{"formula": "orthorhombic CaSr2P2", "sg": "#72", "case": "Li-on-Ca substitution (Li_Ca), in the growth that favours it most", "xc": "r2SCAN+rVV10 with HSE06 band edges", "formation energy at the VBM for charge state +2 [eV]": 0.93, "formation energy at the VBM for charge state +1 [eV]": 0.49, "formation energy at the VBM for charge state -1 [eV]": 1.36}
{"formula": "cubic perovskite cesium calcium fluoride", "sg": "#221", "case": "Ba-on-Cs substitution (Ba_Cs), in the growth that favours it most", "xc": "r2SCAN with HSE06 band edges", "remark": "further charges may be stable", "formation energy at the VBM for charge state +1 [eV]": -6.84, "formation energy at the VBM for charge state 0 [eV]": 1.35, "formation energy at the VBM for charge state -1 [eV]": 11.28}